Computed values

At the r2SCAN+rVV10 level, Na(HF)2F·H2O in P-1 shows a volume of the unit cell (Z = 2) of 164.0 Å³.

According to DFT (PBE), Mg$_2$KRbF$_6$ in Fm-3m, cubic has a volume of the conventional unit cell (40 atoms) of 548.2 Å³.

According to DFT-LDA, GaCuW$_4$ in I422, tetragonal has a cell volume V (12 atoms) of 172.7 Å³ and a volume per atom of 14.39 Å³.

According to r2SCAN meta-GGA, Zr$_2$Si$_2$SeS in P4mm, tetragonal has a cell volume of 107.6 Å³ and a number of formula units Z of 1.

At the DFT (PBEsol) level, Zr$_2$HfN in Cmmm, orthorhombic shows a unit-cell volume (8 atoms) of 138.4 Å³.

At the r2SCAN meta-GGA level, Al$_4$AsP$_3$ in P-43m, cubic shows a unit cell volume of 168.4 Å³, a number of formula units Z of 1 and a volume per atom of 21.05 Å³.

At the HSE06+D3 level, Tl$_3$SbBr$_6$ in P2$_1$/c, monoclinic shows a volume of the unit cell of 708.0 Å³ and a number of formula units Z of 2.

According to DFT (PBEsol), CsCl-type CsBr in Pm-3m, cubic has a volume of the conventional unit cell (2 atoms) of 76.67 Å³ and a volume per atom of 38.33 Å³.